Computed values

HSE06 hybrid DFT run on hexagonal Ca₁₀V₆O₂₅ [P6̄] finished: calculated VBM–CBM gap = 3.77 eV
r2SCAN meta-GGA run on CoZn2Al6 [P-62m] finished: calculated VBM–CBM gap = 0.00 eV
HSE06 hybrid DFT run on CrAmCmHfO6 [F-43m] finished: calculated VBM–CBM gap = 1.39 eV
rVV10 run on C5H5NTe3 [P-1], +2.4% biaxial strain in the (001) plane, other dimensions held (remark: doubtful: the cell isn't fully relaxed) finished: calculated VBM–CBM gap = 0.06 eV
HSE06 hybrid DFT run on tetragonal ZnGaAlS₄ [I4̄] finished: calculated VBM–CBM gap = 4.03 eV
optB88-vdW run on Hf2CN4 [P-3m1], (11-20) surface, 5.3 Å film finished: calculated VBM–CBM gap = 1.59 eV
HSE06 hybrid DFT run on monoclinic C₇H₇CaNO₆ [C2/c] finished: calculated VBM–CBM gap = 5.03 eV
HSE06 hybrid DFT run on tetragonal Y₂CuLiC [P4/mmm] finished: calculated VBM–CBM gap = 0.00 eV
DD-r2SCANH with spin-orbit coupling run on calcite-type GaBO₃ [R3̄c] finished: calculated VBM–CBM gap = 7.86 eV
evGW0@r2SCAN run on Cu2MoO4 [C2/c] finished: calculated VBM–CBM gap = 1.89 eV
HSE06 hybrid DFT run on cubic VPtGa [F4̄3m] finished: calculated VBM–CBM gap = 1.16 eV
HSE06 hybrid DFT run on tetragonal BaMg₂Cu₂ [I4/mmm], +1.5% strain along [001], no Poisson relaxation finished: calculated VBM–CBM gap = 0.00 eV